Crystal & Space group & Method & Largest atomic moment [μB] & Magnetisation [T] & Lead of parallel spins over the best other order [meV per magnetic atom] \\
\hline
Fe$_2$TaN$_3$ & Cmc2$_1$, No. 36 & r2SCAN meta-GGA & 3.02 & 0.00 & -108 \\